alpha-K2Hg3Ge2S8 / r2SCAN+rVV10 / second-order elastic constant C11: 48.6 GPa / second-order elastic constant C12: 14.8 GPa / second-order elastic constant C13: 14.0 GPa / second-order elastic constant C22: 43.1 GPa / second-order elastic constant C23: 18.7 GPa / second-order elastic constant C33: 29.9 GPa
BaCoO2 in P3_121, #152, (01-11) surface, outermost layer half a plane of O, subsurface half a plane of Ba, half a plane of O and Co, from the bulk band edges / DFT-HSE06 / surface ionization potential (IP): 4.03 eV
C12H22Cl2CoN2O12 in P-1 / r2SCAN+U+rVV10 shifted to the HSE06 gap / threshold energy for direct absorption of 1 per micrometer: 3.90 eV / theoretical absorption edge offset above Eg: 0.02 eV / threshold energy for direct absorption of 10 per micrometer: 4.76 eV / absorption coefficient at 589 nm from direct transitions: 0.00 per μm / theoretical maximum power conversion efficiency of a 0.5 μm thick solar cell from direct absorption: 0.1 %
AgCrF4 in P2_1/c, #14 / DFT-r2SCAN / incompressibility: 49 GPa
GeTa2O6 in Cc, #9, Ge-on-Ta antisite (Ge_Ta), site at 0.16 0.25 0.37, multiplicity 4, Wyckoff letter a / r2SCAN with HSE06 band edges (remark: further charges may be stable) / transition level ε(−1/0) measured from the VBM: 1.03 eV / transition level ε(−1/0) measured down from the CBM: 2.27 eV
YAuAl in P-6m2, #187 / DFT-r2SCAN / free-carrier plasma energy without interband screening: 3.87 eV / minimum unscreened plasma energy over polarizations: 3.68 eV / first (lowest) plasmon energy: 12.72 eV / Q_LSP (−ε′/ε″) at 633 nm: 0.21 / solar absorptance at zero transmittance: 44 % / visible transmittance T_vis at a film thickness of 10 nm: 36 %
Ni4CuIn in F-43m / WC (remark: not the ground state; doubtful) / DOS within ~0.4 eV of EF: 1.002 states/eV per atom
TlInCl3 in R3, #146 / DFT-PBEsol / lowest zone-center optical phonon frequency (negative if imaginary): 32.22 cm⁻¹ / average high-frequency dielectric constant: 4.288 / long-wavelength index of refraction (isotropic average): 2.071
Mg2TiGa in P4/mmm, #123 / DFT-r2SCAN / ρλ figure of merit along the worst transport axis: 75.0 ×10⁻¹⁶ Ω m²
Y4MnS7 in Cm / DFT-r2SCAN / incompressibility: 77 GPa
Ca2HfZrO6 in P21/c / DFT-r2SCAN / effective mass of electrons: 1.00 m0
In0.9375Al0.0625As0.1875P0.8125/InGaAs (In fraction 0.5) interface, strained to InP (001) / HSE06 + spin-orbit coupling / CBO (In0.5Ga0.5As relative to In0.9375Al0.0625As0.1875P0.8125): -0.287 eV / VBO (In0.9375Al0.0625As0.1875P0.8125 relative to In0.5Ga0.5As): -0.368 eV / theoretical energy gap of In0.9375Al0.0625As0.1875P0.8125: 1.306 eV / theoretical energy gap of In0.5Ga0.5As: 0.652 eV
In0.1875Al0.8125As0.9375P0.0625/GaAs interface, strained to GaAs (001) / HSE06 + spin-orbit coupling / CBO (GaAs relative to In0.1875Al0.8125As0.9375P0.0625): -0.139 eV / VBO (In0.1875Al0.8125As0.9375P0.0625 relative to GaAs): -0.431 eV / theoretical energy gap of In0.1875Al0.8125As0.9375P0.0625: 1.875 eV / theoretical energy gap of GaAs: 1.304 eV
ordered Rb0.5Na0.5ZnP in P4mm, #99 / PET-MAD-S 1.6 (machine-learned potential) / lowest zone-center optical phonon frequency (negative if imaginary): 81.95 cm⁻¹
Sc4Ru3Co in I4/mmm, #139 / DFT-PBEsol / heat of formation: -0.47 eV atom⁻¹
Y3ScO6 in Cmc2_1, #36, (110) surface, outermost layer O, subsurface YO / DFT-r2SCAN / surface energy: 1.06 J/m2